DFT results

r²SCAN predicts that WMo2 (Cmmm) has a D(EF) with spin-orbit interaction of 0.48 per eV per atom.
r2SCAN with HSE06 band edges gives a vacant oxygen site in monoclinic Cs3O8P2Y (P21) (position 2a, x/a = 0.43, y/b = 0.32, z/c = 0.99) (remark: further charges may be stable) a charge-state transition level (+2/0) referenced to the VBM of 2.75 eV and a charge-state transition level (+2/0) under the CBM of 3.51 eV.
HSE gives monoclinic ordered ZrTe0.75Se0.25 (C2) a shear modulus (VRH average) of 63.69 GPa, a Hill-averaged Young's modulus of 160.6 GPa, a Poisson's ratio νH in the Hill approximation of 0.261, a longitudinal sound speed in the polycrystalline material of 5.118 km s⁻¹, a vt (polycrystal) of 2.912 km s⁻¹ and an elastic Debye temperature θD of 339.6 K.
rev-vdW-DF2 predicts that monoclinic Cu2Te3 (C2/m) has an enthalpy of formation of 0.00 eV per atom.
r²SCAN gives triclinic ordered Ba2Sr0.75Ca0.25WO6 (P-1) a calcium electric field gradient (Vzz) of 0.67 ×10²¹ V/m², a η of the EFG at Ca of 0.48, a magnitude of e²qQ/h at the Ca site of 0.656 MHz and a highest NQR transition frequency for Ca of 0.137 MHz.
r2SCAN with HSE06 band edges gives manganese replacing gallium in LuGG garnet (Wyckoff position 24d at (0.38, 0, 0.25), chemical potential limit that minimizes the defect formation energy) an E_f(q = +4, EF = E_VBM) of -3.93 eV, an E_f(q = +3, EF = E_VBM) of -3.94 eV, an E_f(q = +2, EF = E_VBM) of -3.58 eV, an E_f(q = +1, EF = E_VBM) of -1.67 eV and an E_f(q = -1, EF = E_VBM) of 4.29 eV.
PET-MAD-S 1.6 (machine-learned potential) predicts that orthorhombic Cu2GeSe3 (Imm2) (-1% biaxial strain in the (001) plane) has a lowest ω_opt(Γ) (< 0 if imaginary) of 54.54 cm⁻¹.
r²SCAN predicts that TaRhB3 (Cmcm) has a Bader volume averaged over Ta sites of 11.1 Å^3, a Bader volume averaged over Rh sites of 13.1 Å^3 and a Bader volume averaged over B sites of 7.5 Å^3.
r²SCAN gives Ba2Ag2TeSF2 (P4mm) a ΔE(VB1–VB2) of 0.00 eV.
r²SCAN gives orthorhombic AuGe2P4Si (Fmm2) a density of states at the Fermi level of 0.18 per eV per atom.
r²SCAN predicts that Ce3ScHf2P6 (C2/m) has a scandium electric field gradient (Vzz) of -0.69 ×10²¹ V/m², a η of the EFG at Sc of 0.08, a magnitude of e²qQ/h at the Sc site of 3.67 MHz, a highest NQR transition frequency for Sc of 0.786 MHz, a hafnium electric field gradient (Vzz) of -2.68 ×10²¹ V/m² and a η of the EFG at Hf of 0.10.
r2SCAN+rVV10 predicts that Cs4GeTe6 (P21/c) has a volume per atom of 43.3 Å³ per atom.
r2SCAN+D3(BJ) gives rhombohedral Ba2Lu4O9Sr (R3) an average ε∞ of 3.936, a long-wavelength refractive index n∞ averaged over polarisation directions of 1.984 and a double refraction (ne − no) of 0.023.
r2SCAN+rVV10 predicts that lead replacing lithium (site 2 of 5) in triclinic Li4O5W (P-1) (site fraction 1/16) has an energy of substitution of 5.91 eV.
BLYP gives hexagonal Mo2N3Zr (P-6m2) an enthalpy of formation of -0.55 eV per atom.
HSE06+D3 predicts that tetragonal BCl (P42/nmc) (external pressure of 2 GPa) has a calculated bandgap of 3.93 eV.